DFT results

| crystal | symmetry | method | result |
|---|---|---|---|
| C9H14O2 | P21 | r²SCAN+rVV10 | gap slope with pressure -22.7 meV/GPa; computed gap slope with log volume 0.25 eV; computed least direct gap slope with log volume 0.19 eV; hydrostatic bulk modulus 10.9 GPa |
| C5H10F2N2 | C2/c | r²SCAN+rVV10 | gap slope with pressure 253 meV/GPa; computed gap slope with log volume -2.92 eV; computed least direct gap slope with log volume -3.08 eV; hydrostatic bulk modulus 11.6 GPa |
| CaCuLaSeTe$_{2}$ | Cmcm | r²SCAN+rVV10 | gap slope with pressure -38.0 meV/GPa; computed gap slope with log volume 1.82 eV; computed least direct gap slope with log volume 1.00 eV; hydrostatic bulk modulus 47.9 GPa |
| ZnCo3Fe8O16 | P-4m2 | r²SCAN+U | gap slope with pressure -21.0 meV/GPa; computed gap slope with log volume 3.86 eV; log moment slope with log volume 0.10; hydrostatic bulk modulus 184 GPa |